Simulation summary

| formula | symmetry | method | ΔE_hull [meV/atom] | cohesive energy of the solid [eV atom⁻¹] | DOS(E_F) [per eV per atom] | unenhanced Sommerfeld coefficient γ [mJ/(mol K²)] | mass density [g/cc] |
|---|---|---|---|---|---|---|---|
| AlCr₂Si₃ | No. 99 | r2SCAN | 43 | 4.31 | 0.28 | 3.90 | 4.92 |